Calculated properties

With PBEsol+D3, we obtain for NaLi₅O₆ (Cm, No. 8) a unit cell volume (24 atoms) of 222.0 Å³ and a volume per atom of 9.249 Å³. Calculations on MgZnTe₂ (P3m1, No. 156) with DFT (PBEsol) yield a unit-cell volume of 122.2 Å³ and a number of formula units Z of 1. With hybrid DFT (HSE06), we obtain for Ba₂HfZrO₆ (Fm3̄m, No. 225) a volume of the unit cell of 586.0 Å³ and a number of atoms in the cell of 40. With DFT (PBE), we obtain for CsTlP₂S₆ (Imm2, No. 44) a cell volume V of 635.4 Å³, a number of atoms in the cell of 20 and a volume per atom of 31.77 Å³. With DFT (r2SCAN), we obtain for NaPd₂ (Fd3̄m, No. 227) a unit cell volume (24 atoms) of 424.8 Å³. With PET-OMat-S (machine-learned potential), we obtain for FePdNi (Ama2, No. 40) a unit cell volume of 154.2 Å³ and a number of formula units Z of 4. With DFT (PBEsol), we obtain for BaCd2C3N6 (C2/m) a unit cell volume of 355.9 Å³ and a number of atoms in the cell of 24. With DFT (r2SCAN), we obtain for Na2Si2O5 (P21) a volume of the unit cell (18 atoms) of 244.8 Å³. With DFT (PBEsol), we obtain for WN (P6₃/mmc, No. 194) a unit cell volume (Z = 2) of 40.35 Å³ and a volume per atom of 10.09 Å³. With DFT (PBEsol), we obtain for Ga₄Al₃As₇ (R3m, No. 160) a unit cell volume (hexagonal axes) of 957.8 Å³ and a number of formula units Z of 3. With r²SCAN+D4, we obtain for PNF₂ (Cmc2₁, No. 36) a unit cell volume (Z = 4) of 215.5 Å³ and a volume per atom of 13.47 Å³. With DFT (LDA), we obtain for C₄H₁₀N₂O₄ (P2₁2₁2₁, No. 19) a conventional cell volume (80 atoms) of 577.2 Å³. With DFT (r2SCAN), we obtain for AlPS₂TeSe (P1, No. 1) a volume of the unit cell of 162.0 Å³, a number of atoms in the cell of 6 and a volume per atom of 27.00 Å³. With hybrid DFT (HSE06), we obtain for Pd₂PtIn₃ (P3̄m1, No. 164) a conventional cell volume of 105.2 Å³ and a number of atoms in the cell of 6. Calculations on rutile VO2 (P42/mnm) with DFT (PBEsol) yield a cell volume V (Z = 2) of 57.84 Å³. With DFT (r2SCAN), we obtain for ScPt₅P (P4/mmm, No. 123) a unit-cell volume of 108.8 Å³ and a number of atoms in the cell of 7. With MACE-MPA-0 (machine-learned potential), we obtain for SnGeO₄ (Cmmm, No. 65) a unit cell volume of 133.5 Å³ and a number of formula units Z of 2. With DFT (PBEsol), we obtain for MgCuNF (P3m1) a unit cell volume (Z = 1) of 53.23 Å³. Calculations on tapiolite FeTa₂O₆ with PET-OMat-S (machine-learned potential) yield a cell volume (18 atoms) of 216.0 Å³. Calculations on TiMn₂N (P4/mmm, No. 123) with r²SCAN+rVV10 yield a cell volume V of 182.2 Å³ and a number of atoms in the cell of 16. Calculations on elpasolite Cs₂NaGdCl₆ with PBE+U yield a unit cell volume of 1319 Å³ and a number of formula units Z of 4. With DFT (PBEsol), we obtain for TaV₃Pd₄ (I4mm, No. 107) a cell volume V (Z = 2) of 231.4 Å³. With DFT (r2SCAN), we obtain for CrRh4Al3 (Pmmm) a unit-cell volume of 107.1 Å³ and a number of formula units Z of 1. With hybrid DFT (HSE06), we obtain for La₇YO₁₂ (Pm, No. 6) a unit cell volume of 308.6 Å³ and a number of formula units Z of 1.